BaLa2(Te3O8)(TeO3)2 (space group C2/c, no. 15) was studied in r²SCAN, where its computed Eg^dir equals 3.93 eV and its computed band gap including spin-orbit coupling equals 3.68 eV.

Within HSE06, the complex formed by W-site Re and S-site Cl in 2H-tungsten disulphide (space group P6_3/mmc, no. 194) is found to have a (0/+1) donor level above the valence band of 0.51 eV and a (0/+1) donor level below the conduction band of 1.00 eV.